Simulation summary

GFN1-xTB (tight binding) predicts that dhcp Pd has a unit cell volume of 63.51 Å³, a number of atoms in the cell of 4 and a volume per atom of 15.88 Å³.